Calculated properties

Calculations on Ag8Mn7HfF48 (space group P-1) with r²SCAN+U yield a unit-cell volume of 830.7 Å³, a number of atoms in the cell of 64 and a volume per atom of 12.98 Å³.
With PET-MAD-S 1.6 (machine-learned potential), we obtain for hexagonal TiSi2C3 (space group #186) a unit-cell volume of 134.7 Å³, a number of atoms in the cell of 12 and a volume per atom of 11.23 Å³.
Calculations on tetragonal Mg4RhCu3 (space group #123) with r²SCAN yield a unit-cell volume (Z = 1) of 120.3 Å³.
Calculations on orthorhombic MgSnSiO5 (space group #62) with r²SCAN+rVV10 yield a unit-cell volume (Z = 4) of 394.9 Å³ and a volume per atom of 12.34 Å³.
With PET-MAD-S 1.6 (machine-learned potential), we obtain for tetragonal CuPS3 (space group #136) a unit-cell volume (Z = 4) of 421.1 Å³ and a volume per atom of 21.06 Å³.
With GGA-PBEsol, we obtain for tetragonal PbAl2SnO6 (space group #121) a unit-cell volume (Z = 2) of 210.7 Å³.
With GGA-PBEsol, we obtain for monoclinic TaSnPt2Te8 (space group #10) a unit-cell volume of 321.9 Å³, a number of atoms in the cell of 12 and a volume per atom of 26.83 Å³.
Calculations on monoclinic ordered CsRbAuAs0.5P0.5 (space group #6) with GGA-PBEsol yield a unit-cell volume of 262.2 Å³ and a number of atoms in the cell of 8.
With GGA-PBEsol, we obtain for rhombohedral MgCd4S2Se3 (space group #160) a unit-cell volume (hexagonal axes) of 788.7 Å³ and a number of formula units Z of 3.
Calculations on trigonal Ca2Au2AsSb (space group #156) with SevenNet-0 (machine-learned potential) yield a unit-cell volume of 146.6 Å³, a number of formula units Z of 1 and a volume per atom of 24.43 Å³.
Calculations on cubic Os2HfSn (space group #225) with r²SCAN yield a unit-cell volume (16 atoms) of 267.4 Å³.
With GGA-PBE, we obtain for rhombohedral Zr3C2 (space group #160) a unit-cell volume (hexagonal axes) of 236.8 Å³ and a number of formula units Z of 3.
With MACE-MPA-0 (machine-learned potential), we obtain for tetragonal Ca4La2AlInO2 (space group #139) a unit-cell volume of 483.2 Å³ and a number of formula units Z of 2.
Calculations on tetragonal TlCu2Se2 (space group #139) with PET-OMAD-S (machine-learned potential) yield a unit-cell volume of 201.2 Å³ and a number of atoms in the cell of 10.
With r²SCAN, we obtain for rhombohedral BaSrPI (space group #160) a unit-cell volume (hexagonal axes) of 452.5 Å³, a number of formula units Z of 3 and a volume per atom of 37.71 Å³.
With AM05, we obtain for cubic CsCl (space group #221) a unit-cell volume of 70.35 Å³ and a number of formula units Z of 1.
Calculations on AcUPu2O8 (space group Pmmm) with r²SCAN yield a unit-cell volume (12 atoms) of 167.4 Å³ and a volume per atom of 13.95 Å³.
Calculations on monoclinic Rb3LaCl6 (space group #12) with r²SCAN yield a unit-cell volume of 747.0 Å³ and a number of atoms in the cell of 20.
Calculations on tetragonal TiCu5In2 (space group #123) with r²SCAN yield a unit-cell volume of 116.0 Å³ and a number of atoms in the cell of 8.
With r²SCAN, we obtain for orthorhombic ZnCrO4 (space group #63) a unit-cell volume (24 atoms) of 286.1 Å³.
Calculations on tetragonal Ba2ScBiO6 (space group #123) with MACE-MPA-0 (machine-learned potential) yield a unit-cell volume of 155.1 Å³, a number of formula units Z of 1 and a volume per atom of 15.51 Å³.
Calculations on WMoSi4 (space group C2/m) with GGA-PBE yield a unit-cell volume of 163.9 Å³ and a number of formula units Z of 2.
Calculations on rhombohedral AcThN2 (space group #166) with r²SCAN yield a unit-cell volume (hexagonal axes, 12 atoms) of 227.5 Å³ and a volume per atom of 18.96 Å³.
With GGA-PBEsol, we obtain for monoclinic HfTiGeSi3 (space group #5) a unit-cell volume of 183.5 Å³, a number of formula units Z of 2 and a volume per atom of 15.30 Å³.
With MACE-MPA-0 (machine-learned potential), we obtain for tetragonal UCu2Si2 (space group #129) a unit-cell volume of 157.7 Å³ and a number of atoms in the cell of 10.
With GFN1-xTB (tight binding), we obtain for wurtzite BeTe (space group P63mc) a unit-cell volume (4 atoms) of 85.67 Å³.
With PBE+D3(BJ), we obtain for trigonal SnMoS2Se2 (space group #156) a unit-cell volume of 124.5 Å³ and a number of formula units Z of 1.
Calculations on tetragonal BaPbTi2O6 (space group #99) with PW91 (remark: doubtful: it relaxed to a cell whose proportions differ from the given one's by over 8%) yield a unit-cell volume (Z = 1) of 132.2 Å³.
With r²SCAN, we obtain for monoclinic AgPO3 (space group #14) a unit-cell volume (Z = 4) of 264.4 Å³ and a volume per atom of 13.22 Å³.
With r²SCAN+rVV10, we obtain for monoclinic Nb3SeI6 (space group #8) a unit-cell volume (40 atoms) of 1242 Å³.
Calculations on Ba2ZrPbO6 (space group P4/mmm) with r²SCAN yield a unit-cell volume of 152.8 Å³, a number of formula units Z of 1 and a volume per atom of 15.28 Å³.
With MACE-MPA-0 (machine-learned potential), we obtain for monoclinic Lu2Ge2O7 (space group #12) a unit-cell volume of 301.7 Å³ and a number of atoms in the cell of 22.